Computed values

CdSnSeTe (R3̄m); DFT (PBEsol) (remark: without LO-TO splitting); highest-frequency Γ mode without LO–TO splitting 148 1/cm
Sc5RuGa2 (Pbam); r2SCAN meta-GGA; L* value 76; a* coordinate in CIELAB color space 3; CIELAB b* 4; C*ab 4